First-principles data

| compound | space group | functional | result |
|---|---|---|---|
| InLuSe2 | Cm | HSE06 | unit cell volume (8 atoms) 223.8 Å³; volume per atom 27.97 Å³ |
| AgAlS2 | Pna21 | r2SCAN | volume of the conventional unit cell (16 atoms) 341.0 Å³ |
| hexagonal Mn5Si3 | P63/mcm | PBEsol | cell volume V (16 atoms) 176.5 Å³ |
| SnPb4S4Se | Cm | r2SCAN | volume of the unit cell 537.6 Å³; number of atoms in the cell 20; volume per atom 26.88 Å³ |
| ZnAlSbS | R3m | PBEsol | unit cell volume (hexagonal axes) 290.1 Å³; number of formula units Z 3 |
| Cd2Be3STe4 | Cm | MACE-MPA-0 (machine-learned potential) | unit cell volume (Z = 2) 513.8 Å³ |
| 2H-CuScO2 | - | PET-OMat-S+D3(BJ) (machine-learned potential) | conventional cell volume 101.9 Å³; number of atoms in the cell 8; volume per atom 12.74 Å³ |
| HfNi2BaO6 | Pmm2 | r2SCAN+U | unit cell volume 972.0 Å³; number of atoms in the cell 80; volume per atom 12.15 Å³ |
| Au2Sn2BO5(BO3) | P21 | r2SCAN+rVV10 | cell volume 339.6 Å³; number of formula units Z 2 |
| CuCo2Zr3 | Cmmm | SevenNet-l3i5 (machine-learned potential) | unit cell volume (Z = 2) 197.4 Å³; volume per atom 16.45 Å³ |
| RhNiY | P-6m2 | HSE06 | volume of the unit cell 53.98 Å³; number of atoms in the cell 3 |
| CuPrO2 | R-3m | HSE06 | unit cell volume (hexagonal axes) 212.4 Å³; number of formula units Z 3 |
| Sn3PbSe4 | R3m | r2SCAN+rVV10 | cell volume V (hexagonal axes, 24 atoms) 660.0 Å³ |
| Y5SbAs4 | Immm | SevenNet-0 (machine-learned potential) | cell volume V (20 atoms) 519.2 Å³ |
| CoTiMoS6 | R3m | r2SCAN+rVV10 | unit cell volume (hexagonal axes, 54 atoms) 948.8 Å³ |
| TiBi2Sb | Cmc21 | AM05 | unit cell volume 401.5 Å³; number of formula units Z 4 |